{"compound": "VSe", "space_group": "P63/mmc", "method": "PBE", "remark": "other calculations of this phase find no net moment", "magnetic moment per formula unit [μB]": 2.08}